Simulation summary

| Formula | Symmetry | Method | Result |
|---|---|---|---|
| salesite (basic copper iodate) | - | r2SCAN+rVV10 | O 2p PDOS per atom integrated over occupied states 5.0; mean energy of the filled oxygen 2p states measured from the valence band edge -3.44 eV |
| V₂Cs₂O₅ | C2/m | r2SCAN+U | Cs 5p PDOS per atom integrated over occupied states 5.9; mean energy of the filled cesium 5p states measured from the valence band edge -8.89 eV; V 3d PDOS per atom integrated over occupied states 3.0; mean energy of the filled vanadium 3d states measured from the valence band edge -3.64 eV; O 2p PDOS per atom integrated over occupied states 5.0; mean energy of the filled oxygen 2p states measured from the valence band edge -3.96 eV |
| TaMoPt2 | I4/mmm | r2SCAN meta-GGA | Ta 5d PDOS per atom integrated over occupied states 3.9; Ta 5d-band center vs. EF (occupied states) -3.09 eV; Mo 4d PDOS per atom integrated over occupied states 5.3; Mo 4d-band center vs. EF (occupied states) -2.67 eV; Pt 5d PDOS per atom integrated over occupied states 8.8; Pt 5d-band center vs. EF (occupied states) -4.44 eV |
| C₄H₁₀CuN₁₂ | P2₁/c | r2SCAN+rVV10 | Cu 3d PDOS per atom integrated over occupied states 9.3; mean energy of the filled copper 3d states measured from the valence band edge -2.43 eV; C 2p PDOS per atom integrated over occupied states 2.6; mean energy of the filled carbon 2p states measured from the valence band edge -5.81 eV; N 2p PDOS per atom integrated over occupied states 3.4; mean energy of the filled nitrogen 2p states measured from the valence band edge -5.01 eV |
| Ga₄Sr₃ | Immm | r2SCAN meta-GGA | Ga 4s PDOS per atom integrated over occupied states 1.2; Ga 4s-band center vs. EF (occupied states) -6.06 eV; Ga 4p PDOS per atom integrated over occupied states 2.7; Ga 4p-band center vs. EF (occupied states) -1.71 eV |
| ZnVAsO6 | P-31c | r2SCAN meta-GGA | Zn 3d PDOS per atom integrated over occupied states 9.9; mean energy of the filled zinc 3d states measured from the valence band edge -4.08 eV; V 3d PDOS per atom integrated over occupied states 2.8; mean energy of the filled vanadium 3d states measured from the valence band edge -3.48 eV; As 4s PDOS per atom integrated over occupied states 0.6; mean energy of the filled arsenic 4s states measured from the valence band edge -9.16 eV |
| PtGd₂SrO₅ | P4/mbm | r2SCAN meta-GGA | Gd 5d PDOS per atom integrated over occupied states 1.3; mean energy of the filled gadolinium 5d states measured from the valence band edge -3.58 eV; Gd 4f PDOS per atom integrated over occupied states 7.1; mean energy of the filled gadolinium 4f states measured from the valence band edge -3.36 eV; Pt 5d PDOS per atom integrated over occupied states 8.3; mean energy of the filled platinum 5d states measured from the valence band edge -2.66 eV |
| La2Ni4Ga3Al | P-4m2 | r2SCAN meta-GGA | La 5d PDOS per atom integrated over occupied states 2.2; La 5d-band center vs. EF (occupied states) -2.59 eV; La 4f PDOS per atom integrated over occupied states 0.2; La 4f-band center vs. EF (occupied states) -1.68 eV; Ni 3d PDOS per atom integrated over occupied states 8.9; Ni 3d-band center vs. EF (occupied states) -1.85 eV |
| ScPbLiO₄ | Imma | r2SCAN meta-GGA | Pb 6s PDOS per atom integrated over occupied states 0.9; mean energy of the filled lead 6s states measured from the valence band edge -6.53 eV; Pb 6p PDOS per atom integrated over occupied states 0.9; mean energy of the filled lead 6p states measured from the valence band edge -2.99 eV; Sc 3d PDOS per atom integrated over occupied states 1.1; mean energy of the filled scandium 3d states measured from the valence band edge -2.08 eV |
| Pt₃CeB | P4mm | r2SCAN meta-GGA | Ce 5d PDOS per atom integrated over occupied states 2.1; Ce 5d-band center vs. EF (occupied states) -4.00 eV; Ce 4f PDOS per atom integrated over occupied states 1.2; Ce 4f-band center vs. EF (occupied states) -0.66 eV; Pt 5d PDOS per atom integrated over occupied states 8.8; Pt 5d-band center vs. EF (occupied states) -4.02 eV |
| ScCuSrSeS₂ | Cmcm | r2SCAN meta-GGA | Cu 3d PDOS per atom integrated over occupied states 9.7; mean energy of the filled copper 3d states measured from the valence band edge -2.26 eV; Sc 3d PDOS per atom integrated over occupied states 1.7; Se 4p PDOS per atom integrated over occupied states 5.0; mean energy of the filled selenium 4p states measured from the valence band edge -3.30 eV; S 3p PDOS per atom integrated over occupied states 5.0 |
| Ga₂PdLa₆ | P6̄2m | r2SCAN meta-GGA | Ga 4s PDOS per atom integrated over occupied states 1.2; Ga 4s-band center vs. EF (occupied states) -5.76 eV; Ga 4p PDOS per atom integrated over occupied states 2.1; Ga 4p-band center vs. EF (occupied states) -1.20 eV |
| PuRb₂CsF₆ | P2₁/c | r2SCAN+U | Pu 5f PDOS per atom integrated over occupied states 5.2; mean energy of the filled plutonium 5f states measured from the valence band edge -0.47 eV; F 2p PDOS per atom integrated over occupied states 5.7; mean energy of the filled fluorine 2p states measured from the valence band edge -5.06 eV |
| CoMnGaO4 | P4122 | r2SCAN+U | Ga 4p PDOS per atom integrated over occupied states 0.7; mean energy of the filled gallium 4p states measured from the valence band edge -5.54 eV; O 2p PDOS per atom integrated over occupied states 5.1; mean energy of the filled oxygen 2p states measured from the valence band edge -4.31 eV |
| PaFrCl₆ | R3̄m | r2SCAN+rVV10 | Pa 6d PDOS per atom integrated over occupied states 2.5; Pa 5f PDOS per atom integrated over occupied states 1.6; mean energy of the filled protactinium 5f states measured from the valence band edge -1.02 eV; Cl 3p PDOS per atom integrated over occupied states 5.3; mean energy of the filled chlorine 3p states measured from the valence band edge -1.29 eV |
| Ru₂MgBa₃O₉ | P6₃/mmc | r2SCAN meta-GGA | Ba 5p PDOS per atom integrated over occupied states 5.9; mean energy of the filled barium 5p states measured from the valence band edge -11.16 eV; Ru 4d PDOS per atom integrated over occupied states 5.6; mean energy of the filled ruthenium 4d states measured from the valence band edge -4.15 eV; O 2p PDOS per atom integrated over occupied states 5.1; mean energy of the filled oxygen 2p states measured from the valence band edge -2.81 eV |
| Ni₁₃Cr₃ | Amm2 | r2SCAN meta-GGA | Cr 3d PDOS per atom integrated over occupied states 5.1; Cr 3d-band center vs. EF (occupied states) -2.35 eV; Ni 3d PDOS per atom integrated over occupied states 8.8; Ni 3d-band center vs. EF (occupied states) -2.21 eV |
| AlW₄Nb₅ | P4/mmm | r2SCAN meta-GGA | Nb 4d PDOS per atom integrated over occupied states 4.3; Nb 4d-band center vs. EF (occupied states) -2.27 eV; W 5d PDOS per atom integrated over occupied states 4.9; W 5d-band center vs. EF (occupied states) -2.08 eV; Al 3p PDOS per atom integrated over occupied states 2.2; Al 3p-band center vs. EF (occupied states) -2.99 eV |
| Pd₂PTe₂ | P6₃/mmc | r2SCAN+rVV10 | P 3p PDOS per atom integrated over occupied states 3.5; P 3p-band center vs. EF (occupied states) -3.78 eV; Pd 4d PDOS per atom integrated over occupied states 9.1; Pd 4d-band center vs. EF (occupied states) -3.83 eV; Te 5s PDOS per atom integrated over occupied states 1.9; Te 5s-band center vs. EF (occupied states) -11.73 eV |
| AlVPd₂ | P4/mmm | r2SCAN meta-GGA | Pd 4d PDOS per atom integrated over occupied states 9.3; Pd 4d-band center vs. EF (occupied states) -3.95 eV; V 3d PDOS per atom integrated over occupied states 3.8; V 3d-band center vs. EF (occupied states) -1.29 eV; Al 3p PDOS per atom integrated over occupied states 2.2; Al 3p-band center vs. EF (occupied states) -4.42 eV |
| Ir₂BaGe₂ | P2₁/c | r2SCAN meta-GGA | Ba 5p PDOS per atom integrated over occupied states 6.0; Ba 5p-band center vs. EF (occupied states) -13.63 eV; Ir 5d PDOS per atom integrated over occupied states 8.2; Ir 5d-band center vs. EF (occupied states) -2.94 eV; Ge 4s PDOS per atom integrated over occupied states 1.5; Ge 4s-band center vs. EF (occupied states) -9.32 eV |
| HgSr₂Li₃Sb₄ | P4̄m2 | r2SCAN+rVV10 | Hg 5d PDOS per atom integrated over occupied states 9.9; Hg 5d-band center vs. EF (occupied states) -7.84 eV; Sb 5s PDOS per atom integrated over occupied states 1.7; Sb 5s-band center vs. EF (occupied states) -9.41 eV; Sb 5p PDOS per atom integrated over occupied states 4.4; Sb 5p-band center vs. EF (occupied states) -2.54 eV |
| BaMnCO₃F₂ | P6₃/m | r2SCAN+U | Ba 5p PDOS per atom integrated over occupied states 6.0; mean energy of the filled barium 5p states measured from the valence band edge -11.55 eV; Mn 3d PDOS per atom integrated over occupied states 5.2; mean energy of the filled manganese 3d states measured from the valence band edge -2.23 eV; C 2p PDOS per atom integrated over occupied states 1.4; mean energy of the filled carbon 2p states measured from the valence band edge -7.17 eV |
| BiHgBaK | F4̄3m | r2SCAN+rVV10 | Bi 6s PDOS per atom integrated over occupied states 1.8; mean energy of the filled bismuth 6s states measured from the valence band edge -9.50 eV; Bi 6p PDOS per atom integrated over occupied states 4.7; mean energy of the filled bismuth 6p states measured from the valence band edge -0.82 eV |